r2SCAN gives beta-LiAsSe2 a hull distance of 0.0 meV/atom, an atomization energy per atom of 3.01 eV per atom and a theoretical density of 4.37 g/cc.